PET-MAD-S 1.6 (machine-learned potential) gives tantalum zirconium carbide (Ta4ZrC4) (space group I4/m) a cell volume of 226.7 Å³ and a number of formula units Z of 2.
r2SCAN predicts that zinc hexafluorostannate (space group R-3) has a cell volume (hexagonal axes, Z = 3) of 268.5 Å³.
r²SCAN+D3(BJ) predicts that barium sulfide (Ba3S) (space group Cmme) has a cell volume (Z = 4) of 701.1 Å³.
HSE06 gives PbHg3S2Te2 (space group Amm2) a cell volume of 497.1 Å³, a number of atoms in the cell of 16 and a volume per atom of 31.07 Å³.